DFT results

Crystal; Symmetry; Functional; Result
Sc3Hf2ZrN6; C2/m, No. 12; r2SCAN; "⟨q_Bader⟩(Sc) 1.78 e; ⟨q_Bader⟩(Hf) 2.17 e; ⟨q_Bader⟩(Zr) 2.05 e; ⟨q_Bader⟩(N) -1.96 e"
Y2O2Te; Fddd, No. 70; r2SCAN; "⟨q_Bader⟩(Y) 2.13 e; ⟨q_Bader⟩(O) -1.47 e; ⟨q_Bader⟩(Te) -1.32 e"
Zr5TaC6; C2/m, No. 12; r2SCAN; "⟨q_Bader⟩(Zr) 2.00 e; ⟨q_Bader⟩(Ta) 2.05 e; ⟨q_Bader⟩(C) -2.01 e"
TaPd12Ga3; P4/mmm, No. 123; r2SCAN; "⟨q_Bader⟩(Ta) 1.67 e; ⟨q_Bader⟩(Pd) -0.31 e; ⟨q_Bader⟩(Ga) 0.67 e"
KTaI3Cl3; R3m, No. 160; r2SCAN+rVV10; "⟨q_Bader⟩(K) 0.90 e; ⟨q_Bader⟩(Ta) 2.30 e; ⟨q_Bader⟩(I) -0.46 e; ⟨q_Bader⟩(Cl) -0.60 e"
Na2BaH4; Cmcm, No. 63; r2SCAN+rVV10; "⟨q_Bader⟩(Na) 0.83 e; ⟨q_Bader⟩(Ba) 1.40 e; ⟨q_Bader⟩(H) -0.76 e"
ScCoNi; Imma, No. 74; r2SCAN; "⟨q_Bader⟩(Sc) 1.49 e; ⟨q_Bader⟩(Co) -0.67 e; ⟨q_Bader⟩(Ni) -0.81 e"
LaPdP; P63/mmc, No. 194; r2SCAN; "⟨q_Bader⟩(La) 1.67 e; ⟨q_Bader⟩(Pd) -0.59 e; ⟨q_Bader⟩(P) -1.07 e"
CaCuSi2; Cmcm; r2SCAN; "⟨q_Bader⟩(Ca) 1.38 e; ⟨q_Bader⟩(Cu) -0.52 e; ⟨q_Bader⟩(Si) -0.43 e"
Rh2CrAl; P4/mmm; r2SCAN; "⟨q_Bader⟩(Rh) -1.44 e; ⟨q_Bader⟩(Cr) 0.93 e; ⟨q_Bader⟩(Al) 1.96 e"
CsCo2P2; I4/mmm, No. 139; r2SCAN; "⟨q_Bader⟩(Cs) 0.72 e; ⟨q_Bader⟩(Co) 0.18 e; ⟨q_Bader⟩(P) -0.54 e"
NaCa2ScTe4; P2/m, No. 10; r2SCAN+rVV10; "⟨q_Bader⟩(Na) 0.84 e; ⟨q_Bader⟩(Ca) 1.46 e; ⟨q_Bader⟩(Sc) 1.74 e; ⟨q_Bader⟩(Te) -1.38 e"
Rh6IrPt; P4/mmm, No. 123; r2SCAN; "⟨q_Bader⟩(Rh) 0.08 e; ⟨q_Bader⟩(Ir) -0.14 e; ⟨q_Bader⟩(Pt) -0.34 e"
Mo2Ga5; P4/mbm, No. 127; r2SCAN; "⟨q_Bader⟩(Mo) 0.18 e; ⟨q_Bader⟩(Ga) -0.07 e"
Ca2LaAlO; P4/mmm, No. 123; r2SCAN; "⟨q_Bader⟩(Ca) 1.30 e; ⟨q_Bader⟩(La) 1.23 e; ⟨q_Bader⟩(Al) -2.31 e; ⟨q_Bader⟩(O) -1.52 e"
NbNi4Cu; F-43m, No. 216; r2SCAN; "⟨q_Bader⟩(Nb) 1.37 e; ⟨q_Bader⟩(Ni) -0.33 e; ⟨q_Bader⟩(Cu) -0.03 e"
K2NaHgCl5; Cmc21; r2SCAN+rVV10; "⟨q_Bader⟩(K) 0.86 e; ⟨q_Bader⟩(Na) 0.87 e; ⟨q_Bader⟩(Hg) 0.95 e; ⟨q_Bader⟩(Cl) -0.71 e"
Ca2Au6GeSi; Pmmn, No. 59; r2SCAN; "⟨q_Bader⟩(Ca) 1.51 e; ⟨q_Bader⟩(Au) -0.69 e; ⟨q_Bader⟩(Ge) 0.20 e; ⟨q_Bader⟩(Si) 0.94 e"
Sr2MnAlTe5; Cmc21, No. 36; r2SCAN+rVV10; "⟨q_Bader⟩(Sr) 1.48 e; ⟨q_Bader⟩(Mn) 0.98 e; ⟨q_Bader⟩(Al) 2.00 e; ⟨q_Bader⟩(Te) -1.19 e"
MgReF6; R-3, No. 148; r2SCAN; "⟨q_Bader⟩(Mg) 1.81 e; ⟨q_Bader⟩(Re) 2.59 e; ⟨q_Bader⟩(F) -0.73 e"
FrInBi2; C2/c, No. 15; r2SCAN+rVV10; "⟨q_Bader⟩(Fr) 0.70 e; ⟨q_Bader⟩(In) 0.18 e; ⟨q_Bader⟩(Bi) -0.44 e"
C2H7BaO8P; P21/c; r2SCAN+rVV10; "⟨q_Bader⟩(Ba) 1.71 e; ⟨q_Bader⟩(H) 0.56 e; ⟨q_Bader⟩(C) 0.84 e; ⟨q_Bader⟩(P) 3.62 e; ⟨q_Bader⟩(O) -1.37 e"
Nb3Ru5; Cmmm, No. 65; r2SCAN; "⟨q_Bader⟩(Nb) 1.28 e; ⟨q_Bader⟩(Ru) -0.77 e"
Zr3Cu4Zn4; C2/m, No. 12; r2SCAN; "⟨q_Bader⟩(Zr) 1.44 e; ⟨q_Bader⟩(Cu) -0.62 e; ⟨q_Bader⟩(Zn) -0.45 e"
TbFe2Ge2; I4/mmm, No. 139; r2SCAN; "⟨q_Bader⟩(Tb) 1.56 e; ⟨q_Bader⟩(Fe) 0.18 e; ⟨q_Bader⟩(Ge) -0.96 e"
Y3Fe2Sn4; P-1, No. 2; r2SCAN; "⟨q_Bader⟩(Y) 1.58 e; ⟨q_Bader⟩(Fe) -0.20 e; ⟨q_Bader⟩(Sn) -1.09 e"
Ac6MgGe2S14; P3, No. 143; r2SCAN+rVV10; "⟨q_Bader⟩(Mg) 1.69 e; ⟨q_Bader⟩(Ac) 2.10 e; ⟨q_Bader⟩(Ge) 1.45 e; ⟨q_Bader⟩(S) -1.23 e"
Y5Co2Ag2; P-1, No. 2; r2SCAN; "⟨q_Bader⟩(Y) 1.43 e; ⟨q_Bader⟩(Co) -1.92 e; ⟨q_Bader⟩(Ag) -1.67 e"
Sc2AuSe; R-3m, No. 166; r2SCAN; "⟨q_Bader⟩(Sc) 1.66 e; ⟨q_Bader⟩(Au) -1.86 e; ⟨q_Bader⟩(Se) -1.45 e"
CuScSnS4; Imma; r2SCAN; "⟨q_Bader⟩(Cu) 0.62 e; ⟨q_Bader⟩(Sc) 1.88 e; ⟨q_Bader⟩(Sn) 1.66 e; ⟨q_Bader⟩(S) -1.04 e"
α-Sr2GeN2; -; r2SCAN; "⟨q_Bader⟩(Sr) 1.46 e; ⟨q_Bader⟩(Ge) 0.63 e; ⟨q_Bader⟩(N) -1.77 e"
CuCr5S8; F-43m, No. 216; r2SCAN; "⟨q_Bader⟩(Cu) 0.62 e; ⟨q_Bader⟩(Cr) 1.37 e; ⟨q_Bader⟩(S) -0.94 e"